| Crystal | Space group | System | experiment | Functional | Result |
|---|---|---|---|---|---|
| Co39Ni40 | I4/m | interstitial H | - | DFT-r2SCAN | E_b of one added H atom 0.10 eV; ΔV_rel(H_i) 1.9 Å³; change in total magnetic moment of the cell on adding one H atom -0.23 Bohr magnetons; decrease in total magnetic moment on adding one H atom 0.23 Bohr magnetons |
| hexagonal AgYO₂ | P6₃/mmc, hexagonal | CB electrons | - | r²SCAN + SOC | Seebeck coefficient α for a doping density of 1e+18/cm³ at 600 K -537 μV/K; Seebeck coefficient α for a doping density of 1e+19/cm³ at 600 K -341 μV/K; Seebeck coefficient α for a doping density of 1e+20/cm³ at 600 K -158 μV/K |
| orthorhombic Al₅Pd₃La | Cmcm, orthorhombic | - | - | DFT-r2SCAN | Bader partial charge averaged over La sites 1.64 e; Bader partial charge averaged over Pd sites -2.99 e; Bader partial charge averaged over Al sites 1.47 e |
| orthorhombic CoAsS | Pmn2₁, orthorhombic | - | - | DFT-r2SCAN | mean Co on-site force constant 261 N/m; mean As on-site force constant 223 N/m; mean S on-site force constant 205 N/m |
| tetragonal InAg₂EuS₄ | I4̄2m, tetragonal | - | - | DFT-r2SCAN | Ag-site V_zz 14.0 ×10²¹ V/m²; asymmetry parameter of the electric field gradient at Ag 0.00; Eu-site V_zz -9.18 ×10²¹ V/m²; asymmetry parameter of the electric field gradient at Eu 0.00; Eu quadrupolar coupling magnitude 200 MHz; max. NQR freq. (Eu) 60.1 MHz |
| tetragonal W₄Ta | I4/m, tetragonal | - | Ta0.20W0.80 (alloy, A2 (bcc), Im-3m): Debye temperature 354 K (calorimetric, low-temperature limit) | DFT-PBEsol | elastic constant C33 508.1 GPa; elastic constant C44 129.1 GPa; Poisson's ratio from the Hill-averaged bulk and shear moduli 0.299; longitudinal sound velocity v_l (polycrystalline) 5.048 km s⁻¹; polycrystalline shear wave velocity 2.702 km s⁻¹; Debye temperature (elastic) 356.5 K |
| monoclinic Cd₂Rb₂Se₂S | C2/m, monoclinic | - | - | r²SCAN+rVV10 | ΔH_f -1.1 eV/atom |
| tetragonal OsRb₂Cl₄Br₂ | I4/mmm, tetragonal | - | - | SevenNet-l3i5 (machine-learned potential) | bulk modulus B_0 10 GPa |